Computed values

tetragonal AgCu2PSe4 (I-42m), (101) surface plane | r²SCAN | surface formation energy 0.31 J/m^2
amorphous Y2O3, Sn on Y's site | HSE (remark: this method failed its lab check; a learned potential made the glass) | site-to-site spread (1σ) of the (+1/0) transition level above the valence band maximum 0.31 eV | site-to-site spread (1σ) of the (0/-1) transition level above the valence band maximum 0.33 eV | site-to-site spread (1σ) of the (+1/-1) transition level above the valence band maximum 0.26 eV
monoclinic C13H10NO2P (C2) | r²SCAN+rVV10 | C46 2.6 GPa
AlCrRhO6 (P42nm) | r²SCAN | rms atomic displacement of aluminum per Cartesian direction at 0 K 0.043 Å | rms atomic displacement of chromium per Cartesian direction at 0 K 0.037 Å | rms atomic displacement of rhodium per Cartesian direction at 0 K 0.028 Å | rms atomic displacement of oxygen per Cartesian direction at 0 K 0.050 Å